Calculations on Sc₃Ru₂Au (space group Cmmm) with PET-OMat-S (machine-learned potential) yield a softest optical mode frequency at q = 0 (negative if unstable) of 80.16 cm-1.
Calculations on Ba₄Mg₅Y (space group P4/mmm) with DFT-PBEsol yield a softest optical mode frequency at q = 0 (negative if unstable) of 36.58 cm-1.